Simulation summary

Calculations on Sc4GaGeN2 (P-6m2) with r²SCAN yield a density of electronic states at ε_F of 0.42 per eV per atom.